Computed values

L12 NbIr$_{3}$; r2SCAN+D3(BJ)-ATM; conventional cell volume (Z = 1): 58.97 Å³; volume per atom: 14.74 Å³
SiPN3 (Cc); r²SCAN; conventional cell volume (20 atoms): 224.4 Å³; volume per atom: 11.22 Å³
Cd$_{2}$Zn$_{2}$Se$_{3}$Te (#5); r²SCAN; conventional cell volume: 432.8 Å³; number of formula units Z: 2
ScMnPt2 (I4/mmm); PBEsol; conventional cell volume: 124.4 Å³; number of formula units Z: 2; volume per atom: 15.55 Å³
B2 TiAl; MACE-MPA-0 (machine-learned potential); conventional cell volume: 32.71 Å³; number of formula units Z: 1; volume per atom: 16.35 Å³
Zr$_{3}$Be$_{4}$ (#71); r²SCAN; conventional cell volume: 211.8 Å³; number of atoms in the cell: 14; volume per atom: 15.13 Å³
Li$_{5}$Ni$_{3}$O$_{8}$ (#166); r2SCANh; conventional cell volume (hexagonal axes, Z = 3): 378.2 Å³
Ti$_{2}$NiAl (#139); r²SCAN; conventional cell volume (Z = 4): 233.1 Å³
Cs$_{3}$MgCo$_{2}$F$_{9}$ (#194); PBE+U; conventional cell volume: 486.6 Å³; number of atoms in the cell: 30
Mn$_{2}$Fe$_{3}$F$_{15}$ (#15); r2SCAN+U; conventional cell volume (Z = 4): 1021 Å³; volume per atom: 12.76 Å³
VPt$_{2}$Se$_{3}$Te$_{3}$ (#156); rev-vdW-DF2; conventional cell volume: 207.7 Å³; number of formula units Z: 1; volume per atom: 23.08 Å³
Ga$_{3}$WN$_{5}$ (#36); r²SCAN; conventional cell volume: 1532 Å³; number of atoms in the cell: 144